Simulation summary

SevenNet-l3i5 (machine-learned potential) gives K$_2$RbS$_6$Yb$_3$ in C2/m a shear modulus (Hill average) of 10.79 GPa, a Young's modulus (Hill average) of 29.09 GPa, a Poisson's ratio (Hill average) of 0.348, a longitudinal speed of sound in a polycrystal of 3.268 km/s, a transverse speed of sound in a polycrystal of 1.576 km/s and an elastic Debye temperature of 173.9 K.
r2SCAN+rVV10 predicts that tetragonal SrWO$_4$(001) covered by tetragonal Ga$_2$AsP(001) [zincblende (100)] has a work of separation of 0.88 J/m², a shortest distance across of 2.07 Å and an interface dipole of 1.18 eV.